First-principles data

BaSr₂S₃ (space group P3̄m1, #164); r²SCAN+rVV10; abs(CQ) for Sr 5.58 MHz; frequency of the uppermost Sr NQR line 0.930 MHz
PbH₃BrClF (space group Pnma, #62); rVV10; E_form -0.22 eV/atom
vulcanite cupric telluride (space group Pmmn, #59), (001)-plane biaxial strain: +4.5%, cell clamped out of plane; HSE06+D3(BJ); lowest zone-center optical phonon frequency (negative if imaginary) 71.35 cm^-1
Sr₂Ir₄SnSb₃ (space group P4̄m2, #115), neutral Sb vacancy (V_Sb) (4-fold site), 30-atom cell, chemical potentials of the pure elements; r²SCAN-L (remark: doubtful: it includes the strain energy of another functional's geometry); defect formation enthalpy ΔHf 2.25 eV
ordered GeSe₀.₇₅S₀.₂₅ (space group P1̄, #2), F substitutional on Se (F_Se), 2i position, fractional coordinates 0.3, 0.81, 0.85; r²SCAN+rVV10 with HSE06 band edges; (-1/+1) level relative to the valence band maximum 1.02 eV; (-1/+1) level's depth below the conduction band minimum 0.44 eV
layered LiCrO2 (space group R-3m), at 600 K; r²SCAN+U; median velocity of phonons carrying heat along the best-conducting direction 3.9 km/s; τ_median of heat carriers along the axis of largest κ 1.2 ps
Al3BC3 (space group P63/mmc); r2SCAN meta-GGA; magnetic moment 0.00 Bohr magnetons per atom
TiVS₂ (space group P312, #149); MACE-MPA-0 (machine-learned potential); transverse elastic wave velocity in the polycrystal 4.309 km/s; Debye temperature from elastic wave velocities 590.8 K